Calculated properties

Q: What does DFT-r2SCAN give for wurtz-stannite Li2CdSnS4?
A: The principal EFG component Vzz at the Li site is -0.022 ×10²¹ V/m², the (Vxx − Vyy)/Vzz at the Li site is 0.78, the Li quadrupolar coupling constant CQ (absolute value) is 0.021 MHz, the max. NQR freq. (Li) is 0.012 MHz, the principal EFG component Vzz at the Cd site is 1.38 ×10²¹ V/m² and the (Vxx − Vyy)/Vzz at the Cd site is 0.32.

Task: estimate the DFT-r2SCAN result for YScB4 [Immm].
Answer: principal EFG component Vzz at the Y site 1.89 ×10²¹ V/m², (Vxx − Vyy)/Vzz at the Y site 0.43, principal EFG component Vzz at the Sc site 1.24 ×10²¹ V/m², (Vxx − Vyy)/Vzz at the Sc site 0.83, Sc quadrupolar coupling constant CQ (absolute value) 6.58 MHz and max. NQR freq. (Sc) 1.31 MHz

Task: estimate the DFT-r2SCAN result for Li6Nb2O7 [P-1].
Answer: principal EFG component Vzz at the Nb site -2.92 ×10²¹ V/m², (Vxx − Vyy)/Vzz at the Nb site 0.16, Nb quadrupolar coupling constant CQ (absolute value) 22.6 MHz and max. NQR freq. (Nb) 3.76 MHz

Q: What does DFT-r2SCAN give for NaUP3O11 [P21/c]?
A: The principal EFG component Vzz at the Na site is -0.72 ×10²¹ V/m², the (Vxx − Vyy)/Vzz at the Na site is 0.64, the Na quadrupolar coupling constant CQ (absolute value) is 1.82 MHz, the max. NQR freq. (Na) is 0.971 MHz, the principal EFG component Vzz at the U site is 98.4 ×10²¹ V/m² and the (Vxx − Vyy)/Vzz at the U site is 0.08.